Crystal & Symmetry & Functional & Remark & Result \\
\hline
W2TeS3 & P3m1 & vdW-DF-cx & - & unit cell volume 115.6 Å³; number of formula units Z 1; volume per atom 19.26 Å³ \\
Ba2GeS3 & C2/c & SevenNet-l3i5 (machine-learned potential) & - & unit cell volume (Z = 4) 720.4 Å³; volume per atom 30.02 Å³ \\
Zr5Sb3S & P63/mcm & r²SCAN & - & unit cell volume 377.6 Å³; number of atoms in the cell 18; volume per atom 20.98 Å³ \\
full-Heusler Co₂FeGe & - & r²SCAN & - & unit cell volume (Z = 4) 185.5 Å³ \\
NiV₂Ti & P4mm & r²SCAN & - & unit cell volume (Z = 1) 53.68 Å³ \\
TlGaSeTe & P4mm & PET-OMAD-S (machine-learned potential) & - & unit cell volume 99.28 Å³; number of formula units Z 1; volume per atom 24.82 Å³ \\
MgSr₂SO₆ & Fm3̄m & SevenNet-0 (machine-learned potential) & - & unit cell volume 451.2 Å³; number of atoms in the cell 40 \\
GaZr₃O & Cmcm & GGA-PBEsol & - & unit cell volume 330.4 Å³; number of formula units Z 4 \\
Pt₇ZrSi₂ & I4/mmm & r²SCAN & - & unit cell volume 315.2 Å³; number of formula units Z 2 \\
CsCl-type CuPd & - & r²SCAN & - & unit cell volume 26.45 Å³; number of formula units Z 1 \\
NbLuO₃ & Pbcm & r²SCAN & - & unit cell volume (Z = 8) 487.6 Å³; volume per atom 12.19 Å³ \\
SnO₂ & P4₂/nmc & BLYP & - & unit cell volume (Z = 2) 76.47 Å³ \\
CuNb2O6 & P-1 & HSE & not the ground state & unit cell volume 112.3 Å³; number of atoms in the cell 9 \\
VMnO₄ & Pnc2 & r²SCAN & - & unit cell volume (12 atoms) 114.8 Å³ \\
CaGeTe₂ & P4/mmm & r²SCAN & - & unit cell volume 120.0 Å³; number of atoms in the cell 4; volume per atom 30.00 Å³ \\
AsPO₂F₂ & P1 & HSE06+D3(BJ) & - & unit cell volume 93.07 Å³; number of atoms in the cell 6; volume per atom 15.51 Å³ \\
ZnHfPN & R3̄m & r²SCAN & - & unit cell volume (hexagonal axes) 356.6 Å³; number of atoms in the cell 24 \\
antiperovskite InSc₃N & - & LAK & - & unit cell volume 91.93 Å³; number of atoms in the cell 5 \\
SiGe & P3m1 & GGA-PBE & - & unit cell volume 132.5 Å³; number of formula units Z 3 \\
Hg₂SnSTe₂ & P3̄m1 & r²SCAN & - & unit cell volume 160.5 Å³; number of atoms in the cell 6 \\
Rh₂MnV & Fm3̄m & r²SCAN & - & unit cell volume (Z = 4) 221.8 Å³ \\
ErKTe₂ & R3̄m & GGA-PBE & - & unit cell volume (hexagonal axes, Z = 3) 426.7 Å³ \\
NiFe₃Sb₁₂ & R3̄ & r²SCAN & - & unit cell volume (hexagonal axes) 1147 Å³; number of atoms in the cell 48 \\
Heusler Ni2MnSn & Fm-3m & GGA-PBE & - & unit cell volume (Z = 4) 222.6 Å³ \\